Within HSE, scheelite-type CaMoO₄ is found to have a volume of the unit cell of 315.6 Å³ and a number of formula units Z of 4.